First-principles data

| Compound | Symmetry | Case | Theory | Remark | Result |
|---|---|---|---|---|---|
| Rh2CuSn | P4/mmm | - | DFT-r2SCAN | - | Fermi-level density of states g(E_F) in the presence of SOC 0.48 per eV per atom |
| Ni3CaCs4F12 | R-3m, no. 166 | - | r²SCAN+U | - | avg. on-site spring constant k of Cs 44 N/m; avg. on-site spring constant k of Ca 149 N/m; avg. on-site spring constant k of Ni 231 N/m; avg. on-site spring constant k of F 87 N/m |
| Al4Cu2Zr3 | C2/m, no. 12 | - | DFT-r2SCAN | - | real part of the dielectric constant at a wavelength of 633 nm 3.2; imaginary part of the dielectric function at 633 nm 17 |
| ZrHfI4Cl2 | C2, no. 5 | - | DFT-r2SCAN | doubtful | mean density of states in a window of roughly ±0.2 eV centred on E_F 0.307 states/eV per atom |
| Mg2Zn3Se4Te | Imm2 | at 8 GPa | DFT-PBEsol | - | V/N 22.3 A^3/atom |
| Rb2AgNbO4 | I-42m | - | DFT-HSE06 | - | calculated E_gap 3.30 eV |
| Sc2HgSeTe3 | P1, no. 1 | - | DFT-PBEsol | - | θ_D from the mean sound velocity 115.8 K |
| GaMnCo2 | P4/mmm, no. 123 | P4/mmm order with 67% unlike pairs | DFT-PBEsol | - | V/N 11.2 A^3/atom |
| Ni2W3CP | Fd-3m, no. 227 | (111) face, slab: large | DFT-r2SCAN | - | N adsorption energy (r2SCAN) -2.20 eV; O adsorption energy (r2SCAN) -2.00 eV; r2SCAN adsorption energy of N relative to that of O -0.19 eV |
| tin arsenide | P63/mmc, no. 194 | - | DFT-HSE06 | - | calculated E_gap 0.15 eV |
| Li6NBr3 | Ibca, no. 73 | small hole polaron | DFT-r2SCAN | - | polaron stabilization energy 0.74 eV; level energy relative to the VBM (E − E_VBM) 1.56 eV; strain energy of the distorted lattice 0.82 eV; hopping energy barrier E_hop 0.24 eV |
| amorphous Hf65Ti19La16 oxide | - | - | r²SCAN+rVV10 | a learned potential made the glass | optical relative permittivity ε_opt 4.51; static dielectric constant κ 21.8 |
| PdTi gate electrode on HfO2 | - | - | DFT-r2SCAN | a learned potential made the glass; this method failed a lab check: effective work function on HfO₂ | effective metal work function 3.776 eV |
| Ni9Pd4SiTe25 | P3 | - | DFT-r2SCAN | - | net magnetization 0.00 Bohr magnetons per atom |
| CdPd3La2 | Pnma, no. 62 | - | DFT-r2SCAN | - | B_0 82 GPa |
| Y6Se5S | C2/m, no. 12 | - | DFT-r2SCAN | - | E_form -2.06 eV atom⁻¹ |